ordered PtCd₀.₅Zn₀.₅ in P4/mmm by r2SCAN + spin-orbit coupling (remark: The undoped crystal's own electrons and holes change the coefficient by 10 μV/K or more up to 10²¹ per cm³ at 300 K, up to 10²¹ at 600 K and up to 10²¹ at 900 K, and the second set's often at heavier doping and lower temperature too. Those values hang on the overlap, and on giving electrons and holes the same relaxation time) → undoped conductivity over relaxation time (300 K) 950 ×10¹⁸ per Ω m s, undoped conductivity over relaxation time (600 K) 950 ×10¹⁸ per Ω m s, undoped conductivity over relaxation time (900 K) 950 ×10¹⁸ per Ω m s